Computed values

Within r2SCAN, intrinsic part, bands filled at 300 K, hexagonal BaPd₃Sn₂ in P6mm is found to have a spin Hall conductivity σSH from the r2SCAN meta-GGA of 150 ħ/e S/cm and a SHC for spin along the spin-current direction (r2SCAN) of 95 ħ/e S/cm.